DFT results

Cu4STe5Zr2 (Cm)
functional: PBEsol
unit-cell volume: 557.2 Å³
number of atoms in the cell: 24

C6H8CuN10O2 (P2_1/c)
functional: r²SCAN+rVV10
unit-cell volume (Z = 2): 491.9 Å³
volume per atom: 9.110 Å³

H4Na2Pd (P4/mmm)
functional: r²SCAN+rVV10
unit-cell volume: 87.57 Å³
number of atoms in the cell: 7
volume per atom: 12.51 Å³

GeNi2Pt2Si3 (Pm)
functional: PET-MAD-S 1.6 (machine-learned potential)
unit-cell volume (16 atoms): 222.7 Å³

Co2Ni5PdPt (Cm)
functional: PBEsol
unit-cell volume: 206.9 Å³
number of formula units Z: 2

ClCs2I5Sn (I4mm)
functional: PBEsol
unit-cell volume (18 atoms): 750.8 Å³
volume per atom: 41.71 Å³

Al2Y (I4/mmm)
functional: MACE-MPA-0 (machine-learned potential)
unit-cell volume (6 atoms): 127.7 Å³

BaLa3S4 (Cmmm)
functional: PBEsol
unit-cell volume (Z = 2): 413.2 Å³

In4Pt2Th5 (Pbam)
functional: PBEsol
unit-cell volume (22 atoms): 566.3 Å³

Sn2FeNbO6 (P4/mmm)
functional: WC
remark: doubtful
unit-cell volume (10 atoms): 123.9 Å³

Hf3O6Sr (R3m)
functional: PBE
unit-cell volume (hexagonal axes): 404.6 Å³
number of atoms in the cell: 30

NaYMnWO6 (P21)
functional: r²SCAN+U
unit-cell volume (Z = 2): 237.8 Å³